Compound  Space group  Functional  Remark  Result
KGaTe2  Cccm  r2SCAN  -  unit cell volume (16 atoms) 582.1 Å³; volume per atom 36.38 Å³
CoMnO6Te2  Cm, monoclinic  r²SCAN+U  -  volume of the unit cell (20 atoms) 309.6 Å³
Ba3Mn4O12Sr  P-3m1, trigonal  PET-OMat-S (machine-learned potential)  not the ground state  unit-cell volume 262.6 Å³; number of formula units Z 1; volume per atom 13.13 Å³
SeSiTh  I4/mmm, tetragonal  r²SCAN+rVV10  -  volume of the conventional unit cell (12 atoms) 281.3 Å³
SSeSr6Te4  C2/m, monoclinic  HSE06  -  unit cell volume 832.5 Å³; number of formula units Z 2
HfSeTe  P3m1, trigonal  PBE+D3(BJ)  -  unit cell volume 79.39 Å³; number of atoms in the cell 3; volume per atom 26.46 Å³
In4AlAs2Sb3  Imm2  LDA  -  unit cell volume 600.8 Å³; number of atoms in the cell 20; volume per atom 30.04 Å³
Cd6S4SeTe  Cm, monoclinic  PET-OMAD-S+D3(BJ) (machine-learned potential)  -  volume of the conventional unit cell (Z = 2) 620.4 Å³